First-principles data

formula	space group	theory	magnetic moment [μB per formula unit]
La5NiGa2 intermetallic	Fmmm	r²SCAN	1.07
GeNa2O6Te	R3	r²SCAN	0.00
CCl2NSc3	R3m	r2SCAN+rVV10	0.00
Ni7Si (nickel silicide)	Fm-3m	r²SCAN	3.56